r²SCAN predicts that hexagonal close-packed zirconium(10-11) (terminated by Zr over Zr) has a tensile surface stress averaged over directions of 1.5 N/m.